Computed values

| Crystal | Space group | Functional | Result |
|---|---|---|---|
| PtS2 | Fd-3m | HSE06 | cell volume 994.6 Å³; number of formula units Z 16 |
| HfPtNiZn | Imm2 | HSE12s | volume of the unit cell 121.5 Å³; number of formula units Z 2 |
| BaZnBe2F8 | C2/m | r²SCAN | unit-cell volume 323.3 Å³; number of formula units Z 2 |
| Be3ZnSe4 | P3m1 | WC | cell volume V (8 atoms) 146.0 Å³ |
| Ga4AlN5 | R3m | PET-OMAD-S (machine-learned potential) | cell volume V (hexagonal axes) 336.1 Å³; number of formula units Z 3 |
| Ge2Bi2S5 | P-3m1 | BEEF-vdW | volume of the conventional unit cell 226.3 Å³; number of formula units Z 1 |
| Li2SnI4 | C2/m | r²SCAN | unit-cell volume 524.4 Å³; number of formula units Z 2 |
| GeSi2O6 | C2/c | r²SCAN | conventional cell volume 502.9 Å³; number of atoms in the cell 36 |
| ZnAl2Te4 | I-4 | r²SCAN | cell volume (14 atoms) 434.8 Å³ |
| Mg3GeO4 | Cm | rev-vdW-DF2 | unit cell volume (16 atoms) 173.8 Å³ |
| InGaPSb | P3m1 | LDA | cell volume 210.6 Å³; number of atoms in the cell 8 |
| alpha-WSi2 | - | LDA | unit cell volume 79.42 Å³; number of formula units Z 2 |
| Nb4SnC2P | P-6m2 | r²SCAN | unit cell volume (Z = 1) 118.4 Å³ |
| Ni4GeP | Pnma | r²SCAN | unit cell volume 273.4 Å³; number of atoms in the cell 24 |
| RbKSnCl6 | I-4 | PET-OMAD-S+D3(BJ) (machine-learned potential) | unit cell volume 467.3 Å³; number of atoms in the cell 18 |
| BaSrAl4 | Imm2 | r²SCAN | volume of the unit cell 315.2 Å³; number of formula units Z 2 |
| WMoS2Se2 | Cm | LDA | unit-cell volume 220.2 Å³; number of formula units Z 2 |
| Zn2Ni3SbO8 | P4332 | r²SCAN | unit cell volume 596.4 Å³; number of atoms in the cell 56 |
| TiNbAl6 | Cmmm | PET-OMat-S (machine-learned potential) | conventional cell volume 255.2 Å³; number of formula units Z 2 |
| GeSnSSe | R3m | PBEsol | unit-cell volume (hexagonal axes) 273.8 Å³; number of formula units Z 3 |
| Ca2ZnO3 | P-3m1 | SevenNet-0+D3(BJ) (machine-learned potential) | volume of the unit cell 73.75 Å³; number of atoms in the cell 6; volume per atom 12.29 Å³ |
| Ti2Co2CuAl5 | P4/mbm | r²SCAN | volume of the conventional unit cell (20 atoms) 281.4 Å³ |
| LaGdGa2Al6 | Amm2 | PBEsol+U | unit cell volume (20 atoms) 394.9 Å³ |
| Ta2Ag3 | I4/mmm | MACE-MPA-0 (machine-learned potential) | volume of the conventional unit cell (Z = 2) 176.3 Å³ |